Computed values

* ZrYP (I4/mmm): DFT-r2SCAN ε<sub>2</sub>^inter(0.5 eV) 50, ε<sub>2</sub>^inter(0.75 eV) 41, ε<sub>2</sub>^inter(1 eV) 32, ε<sub>2</sub>^inter(1.25 eV) 22, ε<sub>2</sub>^inter(1.5 eV) 18, ε<sub>2</sub>^inter(2 eV) 14
* Ga<sub>2</sub>Ag<sub>5</sub>Ba (Immm): DFT-r2SCAN ε<sub>2</sub>^inter(3 eV) 4.7, ε<sub>2</sub>^inter(5 eV) 6.2
* IrYH<sub>5</sub> (Immm): DFT-r2SCAN ε<sub>2</sub>^inter(3 eV) 1.6, ε<sub>2</sub>^inter(5 eV) 8.6
* Sn<sub>4</sub>AgIr<sub>3</sub>La<sub>2</sub> (P-4m2): DFT-r2SCAN ε<sub>2</sub>^inter(3 eV) 8.8, ε<sub>2</sub>^inter(5 eV) 8.5
* Al<sub>5</sub>Rh<sub>4</sub>Ru (P4/mmm): DFT-r2SCAN ε<sub>2</sub>^inter(0.5 eV) 45, ε<sub>2</sub>^inter(0.75 eV) 23, ε<sub>2</sub>^inter(1 eV) 21, ε<sub>2</sub>^inter(1.25 eV) 22, ε<sub>2</sub>^inter(1.5 eV) 20, ε<sub>2</sub>^inter(2 eV) 15
* Y<sub>6</sub>PSe<sub>3</sub>S<sub>2</sub> (C2/m): DFT-r2SCAN ε<sub>2</sub>^inter(3 eV) 2.2, ε<sub>2</sub>^inter(5 eV) 6.8
* Ga<sub>3</sub>ZnAu<sub>4</sub>Sr<sub>2</sub> (P-4m2): DFT-r2SCAN ε<sub>2</sub>^inter(3 eV) 5.8, ε<sub>2</sub>^inter(5 eV) 6.1
* ScY<sub>2</sub>CaSe<sub>4</sub> (P2/m): DFT-r2SCAN ε<sub>2</sub>^inter(0.5 eV) 37, ε<sub>2</sub>^inter(0.75 eV) 9.7, ε<sub>2</sub>^inter(1 eV) 4.2, ε<sub>2</sub>^inter(1.25 eV) 3.1, ε<sub>2</sub>^inter(1.5 eV) 2.3, ε<sub>2</sub>^inter(2 eV) 1.3
* YMg4Ga2 (P42/mnm): DFT-r2SCAN ε<sub>2</sub>^inter(3 eV) 15, ε<sub>2</sub>^inter(5 eV) 4.4
* CaSrBa<sub>2</sub> (Pmmm): DFT-r2SCAN ε<sub>2</sub>^inter(0.5 eV) 47, ε<sub>2</sub>^inter(0.75 eV) 29, ε<sub>2</sub>^inter(1 eV) 22, ε<sub>2</sub>^inter(1.25 eV) 17, ε<sub>2</sub>^inter(1.5 eV) 13, ε<sub>2</sub>^inter(2 eV) 6.7
* Al<sub>3</sub>Zn<sub>4</sub>AuSr<sub>2</sub> (P-4m2): DFT-r2SCAN ε<sub>2</sub>^inter(0.5 eV) 82, ε<sub>2</sub>^inter(0.75 eV) 41, ε<sub>2</sub>^inter(1 eV) 27, ε<sub>2</sub>^inter(1.25 eV) 22, ε<sub>2</sub>^inter(1.5 eV) 18, ε<sub>2</sub>^inter(2 eV) 18
* Ga<sub>2</sub>Zn<sub>9</sub>Sc<sub>3</sub> (Immm): DFT-r2SCAN ε<sub>2</sub>^inter(3 eV) 18, ε<sub>2</sub>^inter(5 eV) 9.2
* Y2Bi2O7 (Fd-3m): DFT-r2SCAN ε<sub>2</sub>^inter(0.5 eV) 1.4, ε<sub>2</sub>^inter(0.75 eV) 0.05, ε<sub>2</sub>^inter(1 eV) 0.01, ε<sub>2</sub>^inter(1.25 eV) 0.01, ε<sub>2</sub>^inter(1.5 eV) 0.00, ε<sub>2</sub>^inter(2 eV) 0.46
* InAgY<sub>4</sub> (P4/mmm): DFT-r2SCAN ε<sub>2</sub>^inter(3 eV) 10, ε<sub>2</sub>^inter(5 eV) 4.9
* V<sub>4</sub>Nb<sub>2</sub>C<sub>3</sub>P<sub>3</sub> (C2/c): DFT-r2SCAN ε<sub>2</sub>^inter(0.5 eV) 52, ε<sub>2</sub>^inter(0.75 eV) 43, ε<sub>2</sub>^inter(1 eV) 37, ε<sub>2</sub>^inter(1.25 eV) 29, ε<sub>2</sub>^inter(1.5 eV) 27, ε<sub>2</sub>^inter(2 eV) 20
* Rh<sub>3</sub>Co<sub>3</sub>V<sub>2</sub> (Pmmm): DFT-r2SCAN ε<sub>2</sub>^inter(3 eV) 23, ε<sub>2</sub>^inter(5 eV) 7.1
* Al<sub>5</sub>Zn (P4/mmm): DFT-r2SCAN ε<sub>2</sub>^inter(0.5 eV) 161, ε<sub>2</sub>^inter(0.75 eV) 73, ε<sub>2</sub>^inter(1 eV) 41, ε<sub>2</sub>^inter(1.25 eV) 23, ε<sub>2</sub>^inter(1.5 eV) 17, ε<sub>2</sub>^inter(2 eV) 42
* RhSc<sub>3</sub>N (Cmcm): DFT-r2SCAN ε<sub>2</sub>^inter(0.5 eV) 57, ε<sub>2</sub>^inter(0.75 eV) 44, ε<sub>2</sub>^inter(1 eV) 29, ε<sub>2</sub>^inter(1.25 eV) 26, ε<sub>2</sub>^inter(1.5 eV) 21, ε<sub>2</sub>^inter(2 eV) 10
* Au<sub>2</sub>ZnSiTe<sub>4</sub> (I-42m): r2SCAN+rVV10 ε<sub>2</sub>^inter(3 eV) 11, ε<sub>2</sub>^inter(5 eV) 8.9
* Y3AgAu2In3 (P-62m): DFT-r2SCAN ε<sub>2</sub>^inter(3 eV) 18, ε<sub>2</sub>^inter(5 eV) 5.4
* MgCa<sub>2</sub>Si<sub>2</sub> (C2/m): DFT-r2SCAN ε<sub>2</sub>^inter(0.5 eV) 7.7, ε<sub>2</sub>^inter(0.75 eV) 6.6, ε<sub>2</sub>^inter(1 eV) 8.8, ε<sub>2</sub>^inter(1.25 eV) 9.2, ε<sub>2</sub>^inter(1.5 eV) 13, ε<sub>2</sub>^inter(2 eV) 17
* GaZn<sub>3</sub>Mg (P2<sub>1</sub>/m): DFT-r2SCAN ε<sub>2</sub>^inter(3 eV) 13, ε<sub>2</sub>^inter(5 eV) 2.4
* In<sub>2</sub>Zn<sub>9</sub>Ca (R-3m): DFT-r2SCAN ε<sub>2</sub>^inter(0.5 eV) 154, ε<sub>2</sub>^inter(0.75 eV) 94, ε<sub>2</sub>^inter(1 eV) 78, ε<sub>2</sub>^inter(1.25 eV) 56, ε<sub>2</sub>^inter(1.5 eV) 47, ε<sub>2</sub>^inter(2 eV) 34
* Sn<sub>2</sub>AuNi<sub>2</sub>Sb<sub>2</sub> (R-3m): DFT-r2SCAN ε<sub>2</sub>^inter(3 eV) 17, ε<sub>2</sub>^inter(5 eV) 5.8